Calculated properties

| crystal | symmetry | functional | result |
|---|---|---|---|
| Sr6Sb2O11 | P1, No. 1 | r2SCAN | unit cell volume 588.2 Å³; number of atoms in the cell 38 |
| Na2(NH3)H2 | Cm, No. 8 | r2SCAN+rVV10 | cell volume V (16 atoms) 189.4 Å³ |
| CeFe3Rh12 | I4/mmm, No. 139 | r2SCAN | conventional cell volume (32 atoms) 455.0 Å³ |
| Al2Ga4PN5 | P1, No. 1 | SevenNet-l3i5 (machine-learned potential) | volume of the conventional unit cell (Z = 1) 150.6 Å³ |
| LiCu2TaSe2S2 | P2, No. 3 | HSE06 | unit-cell volume 197.0 Å³; number of formula units Z 1 |
| YPtIn2 | Cmcm, No. 63 | r2SCAN | unit cell volume (Z = 4) 351.8 Å³ |
| NaCu2Se2 | P42/m, No. 84 | r2SCAN | cell volume (10 atoms) 221.1 Å³ |
| TaTiMoPd | P4mm, No. 99 | r2SCAN+rVV10 | cell volume V (Z = 1) 64.32 Å³ |
| YbHg3 | P63/mmc, No. 194 | r2SCAN | cell volume V 189.3 Å³; number of atoms in the cell 8 |
| NaLuS2 | R-3m | r2SCAN | volume of the conventional unit cell (hexagonal axes) 259.2 Å³; number of formula units Z 3 |
| Ca4In4AsP3 | Pm | PET-OMAD-S (machine-learned potential) | unit cell volume 300.1 Å³; number of atoms in the cell 12 |
| LiCl | Pa-3, No. 205 | r2SCAN0 | cell volume (Z = 8) 305.6 Å³ |
| NaBHfO4 | I-4, No. 82 | MACE-MPA-0 (machine-learned potential) | unit cell volume 196.5 Å³; number of formula units Z 2 |
| Co2NiPtAl4 | R-3m, No. 166 | r2SCAN | conventional cell volume (hexagonal axes) 298.3 Å³; number of atoms in the cell 24 |
| La3Pt3As4 | I-43d, No. 220 | r2SCAN | volume of the unit cell 904.0 Å³; number of atoms in the cell 40 |
| Mg2CrSO8 | Amm2, No. 38 | PET-OMat-S (machine-learned potential) | unit cell volume (24 atoms) 290.9 Å³ |